Calculated properties

| crystal | space group | theory | result |
|---|---|---|---|
| NbPCl | No. 160 | PBE+D3(BJ) | cell volume (hexagonal axes, 9 atoms) 183.6 Å³; volume per atom 20.40 Å³ |
| Cu₂TlS₂ | No. 139 | PBEsol | cell volume (Z = 2) 181.9 Å³ |
| CdPo | No. 216 | OFR2 | cell volume (8 atoms) 297.9 Å³ |
| Heusler Co2MnGa | Fm-3m | MACE-MPA-0 (machine-learned potential) | cell volume (Z = 4) 189.4 Å³ |
| MgZnSn₂O₆ | No. 146 | PBEsol | cell volume (hexagonal axes) 342.1 Å³; number of formula units Z 3 |
| B33 ZrNi | Cmcm | optB88-vdW | cell volume (8 atoms) 133.4 Å³ |
| Be2InSi2N5 | R-3m | r2SCAN | cell volume (hexagonal axes) 282.6 Å³; number of atoms in the cell 30 |
| LaYAl₂ | No. 123 | PBEsol | cell volume 98.03 Å³; number of formula units Z 1 |
| CsCuS₂ | No. 63 | r2SCAN | cell volume 565.6 Å³; number of atoms in the cell 16 |
| half-Heusler MgCuSn | - | PET-OMat-S (machine-learned potential) | cell volume 242.3 Å³; number of formula units Z 4; volume per atom 20.19 Å³ |
| SrTe₂O₆ | No. 143 | r2SCAN | cell volume (9 atoms) 133.3 Å³; volume per atom 14.81 Å³ |
| ordered Si₀.₂₅Ge₀.₇₅O₂ | No. 1 | MACE-MPA-0+D3(BJ) (machine-learned potential) | cell volume 201.2 Å³; number of atoms in the cell 12 |